DFT results

When Ge2N2ICl (space group Pc) is calculated with rev-vdW-DF2, the cell volume V (12 atoms) is 266.5 Å³.
We ran SCAN+rVV10 on BaSr2CaSe4 (space group Cmmm) and found that its cell volume V is 490.6 Å³ and its number of formula units Z is 2.